| formula | space group | functional | result |
|---|---|---|---|
| trigonal CrNaCsO4 | P3 | DFT (r2SCAN) | unit-cell volume (Z = 2) 244.9 Å³ |
| cubic Zn3MgS4 | P-43m | DFT-PBE | unit cell volume 167.1 Å³; number of atoms in the cell 8; volume per atom 20.89 Å³ |